1. W2Se3Te (space group P3m1): rev-vdW-DF2 unit cell volume 130.4 Å³, number of formula units Z 1
2. Cs<sub>2</sub>Au<sub>2</sub>I<sub>3</sub>Cl<sub>3</sub> (space group Fmm2): GGA-PBE unit cell volume 1568 Å³, number of formula units Z 4
3. iridium zinc boride Ir<sub>36</sub>Zn<sub>36</sub>B (space group P3m1): r²SCAN unit cell volume (Z = 1) 1007 Å³
4. zinc-blende Si<sub>0.5</sub>Ge<sub>0.5</sub>: r²SCAN unit cell volume (8 atoms) 171.2 Å³
5. RaAgSH (space group P4/nmm): rSCAN unit cell volume (Z = 2) 178.5 Å³
6. Zr-Fe-Ga compound Zr<sub>2</sub>Fe<sub>3</sub>Ga (space group R-3m): GGA-PBE unit cell volume (hexagonal axes, 18 atoms) 268.7 Å³
7. ordered In<sub>0.8</sub>Al<sub>0.2</sub>N (space group R3m): r2SCAN+D3(BJ) unit cell volume (hexagonal axes, 30 atoms) 432.3 Å³
8. Ge<sub>2</sub>Sb<sub>3</sub>O<sub>10</sub> (space group C2/m): SevenNet-l3i5 (machine-learned potential) unit cell volume (30 atoms) 373.2 Å³